Simulation summary

crystal, symmetry, case, functional, remark, result, experiment
PbAgCs2Cl6, "I4/m, #87", "neutral point defect V_{Pb}, 40-atom simulation cell, with respect to the elemental phases", MS-PBEl, doubtful: it includes the strain energy of another functional's geometry, formation enthalpy 3.09 eV, -
Pt2SeS, "P-4m2, #115", -, HSE, -, calculated band gap E_g 1.37 eV, -
nickel monosilicide (NiSi), "Pmmn, #59", -, r²SCAN, -, mean on-site interatomic force constant (IFC) for Ni 153 N/m; mean on-site interatomic force constant (IFC) for Si 168 N/m, -
ZnN6, "C2, #5", "point defect Si_{N} (site 6 of 8), on 1 of 48 sublattice sites", BLYP, -, total spin magnetic moment of the cell 1 Bohr magnetons; maximum atom-resolved spin moment 0.418 Bohr magnetons, -
palladium iodate (Pd(IO3)2), "Pbca, #61", "point defect Li_{i}, in equilibrium with the competing phases the host would decompose into", r2SCAN+rVV10 with HSE06 band edges, further charges may be stable, defect formation energy with E_F halfway between the VBM and CBM 1.85 eV, -
Ge, P43212, -, r²SCAN, -, shear elastic modulus 55 GPa; Young's modulus 127 GPa, "Ge (Fd-3m): shear modulus 53.82 GPa (298 K, quasi-isotropic), Young's modulus 138 GPa"
CuYS2, "C2/m, #12", -, GGA-PBEsol, -, polycrystalline shear wave velocity 2.732 km s⁻¹; Debye characteristic temperature from elastic data 336.1 K, -
Al14Ta, "P4_2/mnm, #136", -, r²SCAN, -, d_NN(Al–Al) 2.61 Å; nearest-neighbour bond length d(Ta–Al) 2.70 Å, -